Crystal & Space group & Case & Theory & Remark & Result \\
\hline
ordered Mg$_{0.25}$Cd$_{0.75}$S$_{0.5}$Te$_{0.5}$ & Amm2 & - & PET-MAD-S 1.6 (machine-learned potential) & - & θ$_D$ from elastic constants 193.5 K \\
ordered Sr$_{0.5}$Ca$_{0.5}$CuZn & P$\bar{3}$m1 & - & r²SCAN & - & size of the Ca NMR quadrupolar coupling C$_Q$ 0.823 MHz; highest nuclear quadrupole resonance frequency of calcium 0.176 MHz; copper electric field gradient (V$_{zz}$) 3.23 ×10²¹ V/m²; Cu-site field-gradient asymmetry parameter 0.00; size of the Cu NMR quadrupolar coupling C$_Q$ 17.2 MHz; highest nuclear quadrupole resonance frequency of copper 8.59 MHz \\
Y$_2$ScGa$_9$ & P4/mmm & neutral vacant Y site, 48-atom cell, from the pure elements & GGA-PBEsol & - & formation energy 2.99 eV \\
ZrSe$_3$ & Cmcm & at 1 GPa & rev-vdW-DF2 & - & near-Fermi-level density of states (DOS, window half-width ≈ 0.2 eV) 0.145 states/eV per atom \\
MgZrV2O6 & P1 & - & HSE & - & maximum absolute local magnetic moment on V (atomic-sphere integration) 1.52 Bohr magnetons \\
ScZrIr2Ga4 & Amm2 & - & r²SCAN & - & bare plasma frequency ω$_{pl}$ 4.01 eV; Fermi velocity v$_F$ (rms) 4.36 ×10⁵ m/s; product of resistivity and mean free path 14.4 ×10⁻¹⁶ Ω m²; minimum plasma frequency 2.90 eV; ω$_p$,max 4.83 eV; ρ × λ (best axis) 9.91 ×10⁻¹⁶ Ω m² \\
ordered Cd$_{0.25}$Zn$_{0.75}$Te & P$\bar{4}$3m & antisite Te on the Cd sublattice & r2SCAN+rVV10 with HSE06 band edges & further charges may be stable & unpaired electron count at charge +2 0.00; unpaired electron count at charge +1 1; unpaired electron count at charge 0 0.00; unpaired electron count at charge -2 0.00 \\
Ta2Ge & I4/mcm & - & r²SCAN & - & spin polarization P of the electric current (P < 0 for minority spin) 0.00 %; ω$_p$,min over all directions 3.29 eV; largest principal value of the plasma frequency tensor 4.18 eV; ρ × λ 15.3 10⁻¹⁶ Ω m²; minimum ρλ over the transport axes 11.0 10⁻¹⁶ Ω m²; ρ × λ (worst-case axis) 19.0 10⁻¹⁶ Ω m² \\
AlSn4Se6 & P1 & - & r2SCAN+rVV10 & - & DOS effective mass m$_d$* of the conduction band 0.53 mₑ; effective density of states in the conduction band at room temperature 9.7e+18 cm⁻³; energy offset of the second conduction band from the first 0.75 eV; hole effective mass 0.58 mₑ; valence-band density-of-states effective mass 1.3 mₑ; effective density of states at the valence band edge at room temperature 3.7e+19 cm⁻³ \\
ZrTi$_5$N$_6$ & C2/m & - & r²SCAN & - & zirconium electric field gradient (V$_{zz}$) -0.39 ×10²¹ V/m²; Zr-site field-gradient asymmetry parameter 0.39; size of the Zr NMR quadrupolar coupling C$_Q$ 1.65 MHz; highest nuclear quadrupole resonance frequency of zirconium 0.481 MHz \\
NaCuSe & Cmme & -2% biaxial strain in the (001) plane & r²SCAN & doubtful: it relaxed to a cell whose proportions differ from the given one's by over 8% & median optical transition energy 5.383 eV; strain energy E$_s$ 0.807 meV atom⁻¹; average in-plane stress (tensile positive) -0.369 GPa \\
Zr6C2O & Pnnm & - & r²SCAN & - & average Bader volume per Zr atom 18.2 Å³; average Bader volume per C atom 15.3 Å³; average Bader volume per O atom 11.0 Å³ \\